Simulation summary

| Crystal | Space group | Functional | Electronic density of states at the Fermi level N(EF) [per eV per atom] |
|---|---|---|---|
| Zn3Al | C2/m | r2SCAN meta-GGA | 0.28 |
| MgNi2Ga | Fm-3m | r2SCAN meta-GGA | 0.56 |
| La4GaSbN | Cmcm | r2SCAN+rVV10 | 0.71 |
| Ti3Nb2 | I4/mmm | r2SCAN meta-GGA | 1.21 |
| MgNi6In6 | Immm | r2SCAN meta-GGA | 0.40 |
| MgTaSn | P4/nmm | r2SCAN meta-GGA | 0.36 |
| BaRhAl11 | C2/m | r2SCAN meta-GGA | 0.35 |
| Tl3Bi2CrTe6 | C2/m | r2SCAN+rVV10 | 0.027 |
| LaMg4Pd2 | P42/mnm | r2SCAN meta-GGA | 0.50 |
| Sr2NiPt3Sb4 | P-4m2 | r2SCAN meta-GGA | 0.55 |
| Y4Rh7As6 | Im-3m | r2SCAN meta-GGA | 0.40 |
| Sc3AlC3 | Pmma | r2SCAN meta-GGA | 0.26 |
| ZrPd2Pt8 | C2/m | r2SCAN meta-GGA | 1.14 |
| Zn5Ga6Al | C2/m | r2SCAN meta-GGA | 0.27 |
| Y4GaAl12 | Im-3m | r2SCAN meta-GGA | 0.38 |
| Au3P | Pmmn | r2SCAN meta-GGA | 0.25 |
| LaMgGa2 | Pnma | r2SCAN meta-GGA | 0.43 |
| Na3RhO4 | P2/c | r2SCAN meta-GGA | 0.21 |
| YNb2Co9 | R-3m | r2SCAN meta-GGA | 1.14 |
| PdI2Br | Pmmn | r2SCAN+rVV10 | 0.74 |
| Sr2Pt3AuIn4 | P-4m2 | r2SCAN meta-GGA | 0.44 |
| BaSrCuGe2Si | Fmmm | r2SCAN meta-GGA | 0.16 |
| LaNiAuAl5 | Imm2 | r2SCAN meta-GGA | 0.29 |
| CuNiSeS | R3m | r2SCAN meta-GGA | 0.69 |